Computed values

crystal	symmetry	system	theory	result
cesium zinc bismuth arsenide (CsZn4BiAs2)	P4/mmm	uniaxially strained by +2% along [001], zero transverse strain	r2SCAN	wavenumber of the lowest-lying optical phonon at the Brillouin zone centre (negative if imaginary) -40.42 cm⁻¹
Pb2As2O5	P21/c	at 300 K	r2SCAN	κL along a in a single 100 nm grain 0.79 W m-1 K-1; b-axis lattice thermal conductivity of a single 100 nm grain 0.82 W m-1 K-1; κL along c in a single 100 nm grain 0.75 W m-1 K-1